Calculated properties

Ac2ThO4I2 in I4/mmm by r2SCAN+rVV10 → conventional cell volume (18 atoms) 420.3 Å³
NaLi4F5 in I4/m by r²SCAN → unit cell volume 177.8 Å³, number of formula units Z 2
CsRbInBr5 in Pmmm by r²SCAN → unit cell volume (8 atoms) 323.7 Å³
CaMn4O5 in I-4 by r2SCAN+U → unit cell volume 279.0 Å³, number of formula units Z 2
Nb5WMn4 in P4/mmm by PET-OMat-S (machine-learned potential) → cell volume V 150.9 Å³, number of formula units Z 1
Rb2CuAgZn2Se4 in C2/m by r2SCAN+D3(BJ)-ATM → cell volume V (Z = 2) 523.5 Å³
La4CuInO8 in C2/m by GGA-PBEsol → conventional cell volume 411.5 Å³, number of atoms in the cell 28, volume per atom 14.70 Å³
ZnWO4 in P-1 by MACE-MPA-0 (machine-learned potential) → unit-cell volume 139.2 Å³, number of atoms in the cell 12, volume per atom 11.60 Å³
Ba2MgCd4Al3 in P-4m2 by GGA-PBEsol → cell volume 256.2 Å³, number of formula units Z 1
Th5Si4 in P41212 by r²SCAN → cell volume V (Z = 4) 931.3 Å³
AgNbSiS4 in P2/m by r2SCAN+rVV10 → unit cell volume 573.7 Å³, number of atoms in the cell 28
CdP in Pbca by r2SCAN+rVV10 → unit-cell volume 339.7 Å³, number of formula units Z 8